Simulation summary

monoclinic Co2MnSe4 (space group C2/m)
functional: r2SCAN meta-GGA
Co a-axis RMS displacement at 298 K: 0.084 Å
rms displacement of Co along the b axis at 298 K: 0.074 Å
rms thermal displacement of Co atoms parallel to c at 298 K: 0.071 Å
Mn a-axis RMS displacement at 298 K: 0.093 Å
rms displacement of Mn along the b axis at 298 K: 0.100 Å
rms thermal displacement of Mn atoms parallel to c at 298 K: 0.102 Å